First-principles data

## KCdPS4 (space group P21/m)
r²SCAN+rVV10 results
electrons per atom (filled shells, K 3p): 6.0
band centre from the valence band top (filled shells, K 3p): -13.09 eV
electrons per atom (filled shells, Cd 4d): 10
band centre from the valence band top (filled shells, Cd 4d): -7.74 eV
electrons per atom (filled shells, P 3p): 2.8
electrons per atom (filled shells, S 3p): 4.8

## Cs2Pu(PO4)2 (space group P-3m1)
r²SCAN+U results
electrons per atom (filled shells, Cs 5p): 6.0
band centre from the valence band top (filled shells, Cs 5p): -6.48 eV
electrons per atom (filled shells, Pu 6d): 1.5
band centre from the valence band top (filled shells, Pu 6d): -3.93 eV
electrons per atom (filled shells, Pu 5f): 4.7
band centre from the valence band top (filled shells, Pu 5f): -1.13 eV

## MgPd6Cu2 (space group P-3m1)
r2SCAN meta-GGA results
electrons per atom (filled shells, Pd 4d): 9.5
band centre from the Fermi level (filled shells, Pd 4d): -2.45 eV
electrons per atom (filled shells, Cu 3d): 9.8
band centre from the Fermi level (filled shells, Cu 3d): -1.97 eV

## Tm(OH)2Cl (space group Pnma)
r²SCAN+rVV10 results
electrons per atom (filled shells, Cl 3p): 5.5
band centre from the valence band top (filled shells, Cl 3p): -1.49 eV

## V3MoB4 (space group Pmm2)
r2SCAN meta-GGA results
electrons per atom (filled shells, V 3d): 3.9
band centre from the Fermi level (filled shells, V 3d): -2.66 eV
electrons per atom (filled shells, Mo 4d): 5.2
band centre from the Fermi level (filled shells, Mo 4d): -3.72 eV
electrons per atom (filled shells, B 2p): 2.6
band centre from the Fermi level (filled shells, B 2p): -4.86 eV

## AgCu2TeS (space group P21/m)
r2SCAN meta-GGA results
electrons per atom (filled shells, Ag 4d): 9.8
band centre from the Fermi level (filled shells, Ag 4d): -4.23 eV
electrons per atom (filled shells, Cu 3d): 9.7
band centre from the Fermi level (filled shells, Cu 3d): -2.66 eV
electrons per atom (filled shells, Te 5s): 1.9
band centre from the Fermi level (filled shells, Te 5s): -11.58 eV

## Tl7Sb2 (space group Im-3m)
r²SCAN+rVV10 results
electrons per atom (filled shells, Sb 5p): 3.3
band centre from the Fermi level (filled shells, Sb 5p): -2.29 eV

## C16H40CuN14 (space group I4/m)
r²SCAN+rVV10 results
electrons per atom (filled shells, H 1s): 0.7
band centre from the valence band top (filled shells, H 1s): -6.03 eV

## MnGa2O4 (space group I-4)
r²SCAN+U results
electrons per atom (filled shells, Mn 3d): 5.2
band centre from the valence band top (filled shells, Mn 3d): -2.16 eV
electrons per atom (filled shells, Ga 4s): 0.5
band centre from the valence band top (filled shells, Ga 4s): -6.33 eV
electrons per atom (filled shells, Ga 4p): 0.8
band centre from the valence band top (filled shells, Ga 4p): -4.10 eV

## Hf2FeCu (space group Fm-3m)
r2SCAN meta-GGA results
electrons per atom (filled shells, Hf 5d): 3.2
band centre from the Fermi level (filled shells, Hf 5d): -2.28 eV
electrons per atom (filled shells, Fe 3d): 6.9
band centre from the Fermi level (filled shells, Fe 3d): -1.63 eV
electrons per atom (filled shells, Cu 3d): 9.6
band centre from the Fermi level (filled shells, Cu 3d): -3.61 eV

## CoPd2S2 (space group Ibam)
r2SCAN meta-GGA results
electrons per atom (filled shells, Co 3d): 7.8
band centre from the Fermi level (filled shells, Co 3d): -2.42 eV
electrons per atom (filled shells, Pd 4d): 9.1
band centre from the Fermi level (filled shells, Pd 4d): -3.14 eV
electrons per atom (filled shells, S 3p): 4.4
band centre from the Fermi level (filled shells, S 3p): -5.55 eV

## Fr2AgGaF6 (space group Fm-3m)
r2SCAN meta-GGA results
electrons per atom (filled shells, F 2p): 5.7
band centre from the valence band top (filled shells, F 2p): -2.69 eV

## Sr2InReN4 (space group P-1)
r2SCAN meta-GGA results
electrons per atom (filled shells, In 5s): 1.5
band centre from the valence band top (filled shells, In 5s): -3.43 eV
electrons per atom (filled shells, In 5p): 1.2
band centre from the valence band top (filled shells, In 5p): -2.53 eV
electrons per atom (filled shells, Re 5d): 4.3
band centre from the valence band top (filled shells, Re 5d): -4.88 eV

## TiV2Cr2 (space group Cmcm)
r2SCAN meta-GGA results
electrons per atom (filled shells, Ti 3d): 2.9
band centre from the Fermi level (filled shells, Ti 3d): -1.65 eV
electrons per atom (filled shells, V 3d): 3.9
band centre from the Fermi level (filled shells, V 3d): -1.42 eV
electrons per atom (filled shells, Cr 3d): 5.2
band centre from the Fermi level (filled shells, Cr 3d): -1.62 eV

## YNi2Al2 (space group I4/mmm)
r2SCAN meta-GGA results
electrons per atom (filled shells, Y 4d): 2.1
band centre from the Fermi level (filled shells, Y 4d): -2.32 eV
electrons per atom (filled shells, Ni 3d): 8.9
band centre from the Fermi level (filled shells, Ni 3d): -2.10 eV
electrons per atom (filled shells, Al 3p): 2.4
band centre from the Fermi level (filled shells, Al 3p): -2.84 eV

## Zn3Mn2Si4O14 (space group C2/c)
r²SCAN+U results
electrons per atom (filled shells, O 2p): 5.2
band centre from the valence band top (filled shells, O 2p): -3.74 eV